Compound  Symmetry  System  Theory  Remark  Result
amorphous (SnO₂)₀.₆₆₇(In₂O₃)₀.₂₄(Ga₂O₃)₀.₀₉₃  -  -  r²SCAN  a learned potential made the glass  DC dielectric constant 15.4
BaMgAlSn₂  I-4m2  -  r²SCAN  -  density of electronic states at εF 0.41 per eV per atom
La₃InB  Pm-3m  (111) surface plane, top layer La₃In, then B  r²SCAN  -  workfunction 2.87 eV
Bi₂CoPdO₆  P2₁/c  -  r2SCAN+U  -  logarithmic derivative of the magnetic moment with respect to volume 0.08; bulk modulus 107 GPa